Hg4Cd4PoTe7 in F-43m was studied in r2SCAN+rVV10, where its unit cell volume equals 2243 Å³ and its number of atoms in the cell equals 64.